[DFT (r2SCAN)] ReFe3Si2 (P-3m1): unit cell volume (Z = 1) = 70.98 Å³
[r²SCAN+rVV10] AgAu2NpSe6 (C2/m): unit-cell volume = 1013 Å³, number of formula units Z = 4
[SevenNet-l3i5 (machine-learned potential)] Be2LaYO5 (Cc): cell volume V (Z = 4) = 398.6 Å³, volume per atom = 11.07 Å³
[DFT (r2SCAN)] YCuSnSeS2 (Cmcm): conventional cell volume (24 atoms) = 538.6 Å³
[MACE-MPA-0 (machine-learned potential)] Li3AlGa2O6 (Cm): unit cell volume = 263.7 Å³, number of atoms in the cell = 24
[PET-MAD-S 1.6 (machine-learned potential)] GaInN2 (P4/mmm): unit cell volume = 44.36 Å³, number of formula units Z = 1
[WC] YTlSSe (P-6m2): cell volume = 210.1 Å³, number of formula units Z = 2
[AM05] Ga3BN2P2 (P-4m2): unit cell volume (8 atoms) = 106.6 Å³
[DFT (r2SCAN)] Hf4ZnC2N (R-3m): cell volume V (hexagonal axes, Z = 3) = 333.8 Å³
[PET-OMat-S (machine-learned potential)] RhAl3 (P4/mmm): unit cell volume (4 atoms) = 61.14 Å³
[SevenNet-l3i5+D3(BJ) (machine-learned potential)] LaY2ScO6 (R3): unit cell volume (hexagonal axes, 30 atoms) = 427.4 Å³
[DFT (r2SCAN)] Y4Hf3ZrSb4 (C2/m): volume of the unit cell = 602.7 Å³, number of formula units Z = 2
[DFT (PBE)] In (Pm-3m): unit cell volume (1 atom) = 28.88 Å³, volume per atom = 28.88 Å³
[DFT (r2SCAN)] Mg3Y2Zr (P4/mmm): unit-cell volume (6 atoms) = 153.7 Å³
[BEEF-vdW] γ-InSe (R3m): unit-cell volume (hexagonal axes, Z = 6) = 397.3 Å³, volume per atom = 33.11 Å³
[TPSS] Li6CdZn (R-3m): unit cell volume (hexagonal axes) = 414.7 Å³, number of formula units Z = 3, volume per atom = 17.28 Å³
[DFT (PBEsol)] CdZnO2 (I41/amd): unit cell volume = 183.7 Å³, number of atoms in the cell = 16
[MACE-MPA-0 (machine-learned potential)] Cd4SnSe5 (I4/mmm): volume of the conventional unit cell (Z = 2) = 487.4 Å³, volume per atom = 24.37 Å³
[r²SCAN+rVV10] CsLiI2 (Cmc21): unit cell volume = 1262 Å³, number of formula units Z = 8
[DFT (PBEsol)] NbMo5 (P-3m1): conventional cell volume = 93.80 Å³, number of formula units Z = 1
[DFT (PBEsol)] BaPtIn2 (P21/m): volume of the conventional unit cell (8 atoms) = 206.0 Å³
[DFT (PBEsol)] cubic Ti2C: cell volume (Z = 16) = 625.1 Å³, volume per atom = 13.02 Å³
[r²SCAN+rVV10] CoPt3Al4 (R3): conventional cell volume (hexagonal axes) = 331.6 Å³, number of formula units Z = 3
[PET-OMat-S (machine-learned potential)] LaCuCoGe2 (I-4m2): cell volume V (10 atoms) = 178.9 Å³, volume per atom = 17.89 Å³
[DFT (PBE)] RbPrV4P4 (P4/mmm): unit cell volume (10 atoms) = 194.2 Å³
[MACE-MPA-0 (machine-learned potential)] SrGdCuO4 (I4mm): unit cell volume (14 atoms) = 179.2 Å³
[DFT (PBE)] Zr4Co7Ge6 (Im-3m): volume of the unit cell = 489.9 Å³, number of formula units Z = 2
[DFT (r2SCAN)] TlGa2F9 (P321): cell volume V = 152.2 Å³, number of atoms in the cell = 12, volume per atom = 12.68 Å³
[r²SCAN+rVV10] Mg4Zn4As2Te3Se2 (R3m): unit cell volume (hexagonal axes, 45 atoms) = 1020 Å³
[SevenNet-l3i5 (machine-learned potential)] SrCaSn2O6 (P4/mmm): cell volume V (10 atoms) = 136.7 Å³
[DFT (r2SCAN)] Sc2Cu5Ga3 (R-3m): volume of the conventional unit cell (hexagonal axes) = 441.6 Å³, number of atoms in the cell = 30
[PET-OMat-S (machine-learned potential)] CdSnHg4Zn2Te8 (Cm): volume of the conventional unit cell = 1125 Å³, number of atoms in the cell = 32